First-principles data

Task: estimate the DFT-LDA result for LaIr2Ga2 in P4/nmm (remark: doubtful: it includes the strain energy of another functional's geometry).
Answer: formation energy -0.71 eV/atom

Task: estimate the GGA-PBEsol result for orthorhombic Ba3CaMg(001) surface in #63 (9.3 Å slab).
Answer: work function 2.56 eV